We ran DFT-r2SCAN on tetragonal TaNb8 (space group I4/mmm) and found that its unit cell volume (Z = 2) is 324.3 Å³ and its volume per atom is 18.01 Å³.